According to PBEsol+D3(BJ), HgMg2S4Zn (Cm) has a unit cell volume of 347.5 Å³ and a number of atoms in the cell of 16.

According to HISS, Si4Sn (I-4m2) has a unit cell volume of 448.0 Å³ and a number of formula units Z of 4.

According to DFT (PBEsol), F6K2PbZn (Fm-3m) has a unit cell volume of 681.0 Å³, a number of formula units Z of 4 and a volume per atom of 17.03 Å³.

At the r2SCAN+SOC level, Y4BSeS2 (Cmmm) shows a unit cell volume of 345.7 Å³ and a number of formula units Z of 2.

At the DFT (r2SCAN) level, AsNiSm (P-6m2) shows a unit cell volume (Z = 1) of 57.09 Å³.

At the DFT (PBE) level, rock-salt HfN (Fm-3m) shows a unit cell volume (8 atoms) of 93.24 Å³.

According to DFT (PBEsol), AlCoCu2 (P3m1) has a unit cell volume of 47.27 Å³, a number of formula units Z of 1 and a volume per atom of 11.82 Å³.

According to DFT (PBEsol), LaScGa2 (P4/mmm) has a unit cell volume (4 atoms) of 86.52 Å³.

At the PET-OMAD-S (machine-learned potential) level, BeHg3S3Se (R3m) shows a unit cell volume (hexagonal axes) of 553.6 Å³, a number of atoms in the cell of 24 and a volume per atom of 23.07 Å³.

At the PBE+D3 level, BaBiLi (P-62m) shows a unit cell volume (Z = 3) of 305.9 Å³.

At the r2SCAN+rVV10 level, InCrSe3 (P-3m1) shows a unit cell volume of 245.3 Å³, a number of formula units Z of 2 and a volume per atom of 24.53 Å³.

At the hybrid DFT (HSE06) level, NiMoO4 (Cmcm) shows a unit cell volume (24 atoms) of 308.2 Å³.

According to HISS, Hf2N5NbTi2 (R-3m) has a unit cell volume (hexagonal axes, 30 atoms) of 312.9 Å³.

At the DFT (r2SCAN) level, Mg4Pd2Ga3 (C2/m) shows a unit cell volume (18 atoms) of 320.2 Å³.

According to DFT (r2SCAN), BLiPt3 (P-62m) has a unit cell volume of 194.2 Å³ and a number of formula units Z of 3.

According to PET-OMat-S (machine-learned potential), Cd2MnTe3 (Cm) has a unit cell volume of 418.1 Å³ and a number of atoms in the cell of 12.

At the DFT (PBEsol) level, BaNbO6Sb (P312) shows a unit cell volume (Z = 1) of 141.1 Å³.

According to DFT (PBEsol), anatase TiO2 (I41/amd) has a unit cell volume (12 atoms) of 136.6 Å³ and a volume per atom of 11.38 Å³.

At the hybrid DFT (HSE06) level, Ag6Ge2O7 (P21) shows a unit cell volume (Z = 4) of 904.8 Å³ and a volume per atom of 15.08 Å³.

At the PET-MAD-S 1.6 (machine-learned potential) level, Sn4SeS3 (Pm-3m) shows a unit cell volume of 203.5 Å³, a number of formula units Z of 1 and a volume per atom of 25.43 Å³.

At the DFT (PBEsol) level, GaNbZr (I4/mmm) shows a unit cell volume (Z = 4) of 220.8 Å³.

According to hybrid DFT (HSE06), chalcopyrite P2SnZn has a unit cell volume of 364.5 Å³, a number of atoms in the cell of 16 and a volume per atom of 22.78 Å³.

At the hybrid DFT (HSE06) level, Co4FeMnPt6 (Pmm2) (remark: doubtful: it relaxed to a cell whose proportions differ from the given one's by over 8%) shows a unit cell volume of 172.5 Å³ and a number of formula units Z of 1.

According to DFT (PBEsol), CaF2 (P4/mmm) has a unit cell volume (Z = 1) of 40.30 Å³.